DFT results

DFT (r2SCAN) predicts that Na7CN2 (C2/m, no. 12) has a magnetization M of 0.00 Bohr magnetons per atom.
DFT (PBEsol) predicts that Hf2CrMn3 (R-3m) (-0.75% uniaxial strain along [1-100]) has a magnetization M of 0.30 Bohr magnetons per atom.
HISS predicts that FeCo4Ni (P6/mmm, no. 191) (at the lattice parameters of FeCo4Pt) has a magnetization M of 1.92 Bohr magnetons per atom.
hybrid DFT (HSE06) predicts that KAs (P212121, no. 19) has a magnetization M of 0.00 Bohr magnetons per atom.
LAK gives Heusler FeCo2Ge (uniaxial [110] strain of +1.2%) a magnetization M of 1.50 Bohr magnetons per atom. As measured, unstrained FeCo2Ge (Fm-3m) has a saturation moment per atom of 1.39 μB (at 4.2 or 5 K).
r2SCAN+U+rVV10 gives K3AgCu2Cl8 (C2/m, no. 12) a magnetization M of 0.00 Bohr magnetons per atom.
rev-vdW-DF2+SOC gives VPtSSe3 (Pm, no. 6) a magnetization M of 0.16 Bohr magnetons per atom.
DFT (r2SCAN) predicts that La3NiAl3Ge2 (P-62m) has a magnetization M of 0.00 Bohr magnetons per atom.
DFT (r2SCAN) gives K2NiF4-type Sr2CrO4 a magnetization M of 0.00 Bohr magnetons per atom.
DFT (r2SCAN) gives AlCr3VSe8 (R3m, no. 160) a magnetization M of 0.77 Bohr magnetons per atom.
r2SCAN+rVV10 gives PaSeCl2 (P21/m, no. 11) a magnetization M of 0.00 Bohr magnetons per atom.
DFT (r2SCAN) gives MnNi2Al3 (P4/mmm, no. 123) a magnetization M of 0.49 Bohr magnetons per atom.
DFT (r2SCAN) predicts that Sc2HfO5 (Cmc21, no. 36) has a magnetization M of 0.00 Bohr magnetons per atom.
PBEsol+SOC predicts that Cs2LiCoF6 (P-3m1) has a magnetization M of 0.40 Bohr magnetons per atom.
r2SCAN+rVV10 predicts that KLiTcBr6 (P-31c, no. 163) has a magnetization M of 0.00 Bohr magnetons per atom.
DFT (r2SCAN) predicts that Ca5Zn7Mo6O30 (P-1, no. 2) has a magnetization M of 0.00 Bohr magnetons per atom.